Computed values

Crystal  Symmetry  Method  Formation energy per atom [eV atom⁻¹]
Sc<sub>3</sub>ZrH<sub>4</sub>S<sub>2</sub>  P3m1, no. 156  PBEsol  -1.22